Task: estimate the r2SCANh result for Bi2O3 [C2/m].
Answer: electronic part of the relative permittivity (εel) 6.44, frequency of the lowest Γ-point optical mode -120 cm⁻¹ and wavenumber of the highest vibrational mode at the Brillouin zone center with TO–LO splitting 568 cm⁻¹

Q: What does r2SCAN+U give for Mg2VO3 [P-3m1] (at 300 K)?
A: The cubic-to-harmonic force ratio in percent at classical thermal displacements is 14, the 100 × τ_4ph⁻¹/τ_total⁻¹ for heat-carrying modes is 7 and the off-diagonal contribution to lattice thermal conductivity in percent is 1.

Task: estimate the r²SCAN result for a random alloy of TixHf1−xCuSn (x = 0.75) [P63mc].
Answer: mixing energy 3.0 meV/atom, interaction parameter Ω 0.048 eV per shared site, net magnetic spin moment μ_spin 0.00 Bohr magnetons per atom, D_calc 8.42 g/cm³ and relative volume of mixing ΔV_mix/V_Vegard 0.6 %

Task: estimate the r²SCAN result for Pd5SrTe2 [Immm].
Answer: hyperbolic window width 0.00 eV and mean imaginary part of the interband dielectric function from 800 to 2500 nm 27

Q: What does r2SCAN with HSE06 band edges give for fluorine at the oxygen position (F_{O}) in ordered Mg0.2Zn0.8O [P3m1] (1b site at fractional coordinates 1/3, 2/3, 0.22, optimal growth conditions for forming this defect)?
A: The E_f(q = +1, EF = E_VBM) is -1.55 eV and the E_f(q = 0, EF = E_VBM) is 1.12 eV.

Task: estimate the HSE result for tricobalt tellurate [R3].
Answer: electronic part of the relative permittivity (εel) 4.29, index of refraction 2.07, optical birefringence 0.052, sub-bandgap reflectance 0.122 and αe 13.5 Å³ per formula unit

Task: estimate the r²SCAN result for CaGeP [P4/nmm].
Answer: main component Vzz of the EFG tensor at Ca 3.47 ×10²¹ V/m², EFG asymmetry (Ca) 0.00, absolute value of the nuclear quadrupole coupling constant of calcium 3.42 MHz, frequency of the uppermost Ca NQR line 0.733 MHz, main component Vzz of the EFG tensor at Ge -15.9 ×10²¹ V/m² and EFG asymmetry (Ge) 0.00

Q: What does DD-r2SCANH give for SiSSe [Ima2] (at 2 GPa)?
A: The calculated bandgap is 3.71 eV.

Task: estimate the r²SCAN result for AgRhCa2 [Fm-3m].
Answer: partial DOS of Ca 3d states at EF per eV and Ca atom 0.21, partial DOS of Rh 4d states at EF per eV and Rh atom 0.34 and partial DOS of Ag 4d states at EF per eV and Ag atom 0.025

Task: estimate the r2SCAN+U result for NiAu2ZrO4 [P4/mmm].
Answer: formation enthalpy -1.48 eV per atom

Task: estimate the r²SCAN result for InAg2La3 [P-3m1].
Answer: average Bader charge of La 1.28 e, average Bader charge of Ag -1.22 e and average Bader charge of In -1.38 e

Task: estimate the r²SCAN result for barium gadolinium fluoride [C2/c].
Answer: Curie-Weiss temperature θCW -0.22 K

Q: What does r²SCAN give for CoFeLaB2 [I-4m2]?
A: The B0 is 141 GPa.

Task: estimate the r2SCAN+rVV10 result for ordered Cs0.25Na0.5Li0.25Cl [Cmcm].
Answer: NN Li–Cl separation 2.29 Å, NN Na–Cl separation 2.75 Å and NN Cs–Cl separation 3.40 Å

Task: estimate the r²SCAN result for SrPdCuAl [R3m].
Answer: hyperbolic window width 0.18 eV and mean imaginary part of the interband dielectric function from 800 to 2500 nm 13

Task: estimate the r²SCAN result for Al14Ta [P42/mnm].
Answer: imaginary part of the interband dielectric function at 3 eV 19 and imaginary part of the interband dielectric function at 5 eV 3.9